Simulation summary

formula & space group & case & functional & remark & result & observed \\
\hline
Ag3NbS4 & P-43m & - & PET-OMat-S+D3(BJ) (machine-learned potential) & - & lowest Γ-point phonon frequency excluding acoustic modes (imaginary reported as negative) 45.36 cm^-1; Tr(κL)/3 at room temperature 1.697 W/mK; average lattice thermal conductivity of the isotopically pure crystal at room temperature 1.701 W/mK & - \\
AlBN2 & Pmn21 & at 16 GPa & r²SCAN & - & lowest Γ-point phonon frequency excluding acoustic modes (imaginary reported as negative) 298.7 cm^-1; Tr(κL)/3 at room temperature 119.4 W/mK; average lattice thermal conductivity of the isotopically pure crystal at room temperature 122.8 W/mK & - \\
TiIrBi & F-43m & at 2 GPa & vdW-DF-C09 & - & lowest Γ-point phonon frequency excluding acoustic modes (imaginary reported as negative) 170.1 cm^-1 & - \\
TiNBr & R-3m & -3% uniaxial strain along [11-20] & r2SCAN+D3(BJ) & - & lowest Γ-point phonon frequency excluding acoustic modes (imaginary reported as negative) 81.51 cm^-1 & - \\
C4H3Cl2NS & P21/c & at 3 GPa & HSE06+D3(BJ) & - & lowest Γ-point phonon frequency excluding acoustic modes (imaginary reported as negative) 25.70 cm^-1 & - \\
In3Al3P4As2 & P3m1 & - & GFN1-xTB (tight binding) & - & lowest Γ-point phonon frequency excluding acoustic modes (imaginary reported as negative) 20.47 cm^-1 & - \\
NbV3C4 & Pm-3m & - & GFN1-xTB (tight binding) & - & lowest Γ-point phonon frequency excluding acoustic modes (imaginary reported as negative) 171.6 cm^-1 & - \\
AgZn3InS5 & P1 & at 3 GPa & r²SCAN & - & lowest Γ-point phonon frequency excluding acoustic modes (imaginary reported as negative) 41.87 cm^-1; mean high-frequency relative permittivity 5.801; static refractive index n(0) averaged over directions 2.409 & AgZn3InS5 (phase not stated) at ambient pressure: refractive index 2.4 (at 639 nm, in the basal plane, 298 K) \\
In8NP7 & P-4m2 & - & PET-OMat-S (machine-learned potential) & - & lowest Γ-point phonon frequency excluding acoustic modes (imaginary reported as negative) 59.91 cm^-1; Tr(κL)/3 at room temperature 31.89 W/mK; lattice thermal conductivity perpendicular to the c axis at room temperature 31.90 W/mK; lattice thermal conductivity in the c direction at room temperature 31.87 W/mK; average lattice thermal conductivity of the isotopically pure crystal at room temperature 32.06 W/mK & - \\
Ti6AuPd & Pm-3 & - & PET-OMAD-S (machine-learned potential) & - & lowest Γ-point phonon frequency excluding acoustic modes (imaginary reported as negative) 118.1 cm^-1 & - \\
W2VC2Si & Amm2 & - & MACE-MPA-0 (machine-learned potential) & - & lowest Γ-point phonon frequency excluding acoustic modes (imaginary reported as negative) 83.85 cm^-1 & - \\
2H graphite (C) & - & - & r2SCAN+rVV10 & - & lowest Γ-point phonon frequency excluding acoustic modes (imaginary reported as negative) 46.93 cm^-1 & - \\
CaFe2Si2 & I4/mmm & +1% uniaxial strain along [100] & HSE & doubtful & lowest Γ-point phonon frequency excluding acoustic modes (imaginary reported as negative) 142.8 cm^-1 & - \\
Sn2SiSe6 & R-3 & - & DFT-LDA & - & lowest Γ-point phonon frequency excluding acoustic modes (imaginary reported as negative) 59.21 cm^-1 & - \\
CaRuGa2 & P4/mmm & - & GGA-PBEsol & - & lowest Γ-point phonon frequency excluding acoustic modes (imaginary reported as negative) 143.9 cm^-1; basal-plane ρe-ph at room temperature 34.04 μΩ·cm; c-axis electron-phonon resistivity at room temperature 31.32 μΩ·cm; dimensionless electron–phonon coupling λel-ph 0.442; electron mean free path at room temperature 5.958 nm & - \\
LuTi2InC & P4/mmm & on the lattice of ScTi2InC & PET-OMat-S (machine-learned potential) & - & lowest Γ-point phonon frequency excluding acoustic modes (imaginary reported as negative) 116.3 cm^-1 & - \\
CsRbCa2Bi2 & P4mm & - & r²SCAN & - & lowest Γ-point phonon frequency excluding acoustic modes (imaginary reported as negative) 42.00 cm^-1; Tr(κL)/3 at room temperature 1.199 W/mK; lattice thermal conductivity perpendicular to the c axis at room temperature 1.504 W/mK; lattice thermal conductivity in the c direction at room temperature 0.591 W/mK; average lattice thermal conductivity of the isotopically pure crystal at room temperature 1.225 W/mK & - \\
RbIrS2 & P-3m1 & - & PET-MAD-S 1.6 (machine-learned potential) & - & lowest Γ-point phonon frequency excluding acoustic modes (imaginary reported as negative) 70.03 cm^-1 & - \\
ZnV2O6 & C2 & -1.5% biaxial strain in the (100) plane & GGA-PBEsol & - & lowest Γ-point phonon frequency excluding acoustic modes (imaginary reported as negative) 26.65 cm^-1; mean high-frequency relative permittivity 5.214; static refractive index n(0) averaged over directions 2.284 & - \\
CrTiSi3C5 & P3m1 & -1% biaxial strain in the (0001) plane & GGA-PBEsol & - & lowest Γ-point phonon frequency excluding acoustic modes (imaginary reported as negative) 72.35 cm^-1 & - \\
MgCd2S2Te & P3m1 & - & HSE & - & lowest Γ-point phonon frequency excluding acoustic modes (imaginary reported as negative) 35.17 cm^-1 & - \\
L10 TaIr & - & - & GGA-PBEsol & - & lowest Γ-point phonon frequency excluding acoustic modes (imaginary reported as negative) 126.0 cm^-1 & - \\
Ba2SrMn2O8 & R-3m & +1.5% biaxial strain in the (0001) plane & GGA-PBEsol & - & lowest Γ-point phonon frequency excluding acoustic modes (imaginary reported as negative) -57.96 cm^-1 & - \\
TiRu4Al3 & I4/mmm & - & GGA-PBEsol & - & lowest Γ-point phonon frequency excluding acoustic modes (imaginary reported as negative) 154.8 cm^-1 & - \\